DFT results

Compound, Space group, Case, Method, Remark, Result
orthorhombic Hf3ZrO8, Amm2, "biaxial ε∥ = +2%, (001) plane", GGA-PBEsol, without LO-TO splitting, maximum zone-center phonon frequency (no LO-TO splitting) 644 cm^-1
cubic Nd6Cu16Al7, Fm-3m, -, r²SCAN, 4f levels left out, calculated VBM–CBM gap 0.00 eV
EuGa, C2/m, -, r²SCAN, -, "resistivity × MFP, worst axis 50.9 ×10⁻¹⁶ Ω m²"
tetragonal VNi9Ge2, P4/mmm, -, r²SCAN, -, "plasma energy ħω_p 2.00 eV; RMS Fermi velocity 1.99 ×10⁵ m/s; product of electrical resistivity ρ and carrier mean free path λ 26.5 ×10⁻¹⁶ Ω m²; ħω_p,min 1.32 eV; maximum Drude plasma frequency 2.26 eV; resistivity–mean free path product along the best axis 21.4 ×10⁻¹⁶ Ω m²"